First-principles data

r²SCAN+rVV10 run on Ba2P2Se6 in P21/c finished: largest Brillouin scattering figure of merit n⁷p²/ρv = 2419.5 10⁻⁹ m² s/kg, pressure dependence of the mean index of refraction d⟨n⟩/dP = 56.87 10⁻³ per GPa, maximum stress-optic constant C = 39.66 per TPa, maximum acousto-optical figure of merit n⁶p²/(ρv³) for longitudinal sound waves = 152.6 10⁻¹⁵ s³/kg
r²SCAN+rVV10 run on AuLiNa2Te2 in Pmc2_1 finished: largest Brillouin scattering figure of merit n⁷p²/ρv = 3253.7 10⁻⁹ m² s/kg, pressure dependence of the mean index of refraction d⟨n⟩/dP = 49.90 10⁻³ per GPa, maximum stress-optic constant C = 80 per TPa, maximum acousto-optical figure of merit n⁶p²/(ρv³) for longitudinal sound waves = 483.3 10⁻¹⁵ s³/kg
r²SCAN+rVV10 run on Ba6N3H2I in P-3m1 finished: largest Brillouin scattering figure of merit n⁷p²/ρv = 2549 10⁻⁹ m² s/kg, pressure dependence of the mean index of refraction d⟨n⟩/dP = 26.49 10⁻³ per GPa, maximum stress-optic constant C = 63.9 per TPa, maximum acousto-optical figure of merit n⁶p²/(ρv³) for longitudinal sound waves = 47.43 10⁻¹⁵ s³/kg
r²SCAN+rVV10 run on K2MgMo2O8·2H2O in P-1 finished: largest Brillouin scattering figure of merit n⁷p²/ρv = 231 10⁻⁹ m² s/kg, pressure dependence of the mean index of refraction d⟨n⟩/dP = 13.88 10⁻³ per GPa, maximum stress-optic constant C = 5.71 per TPa, maximum acousto-optical figure of merit n⁶p²/(ρv³) for longitudinal sound waves = 10.14 10⁻¹⁵ s³/kg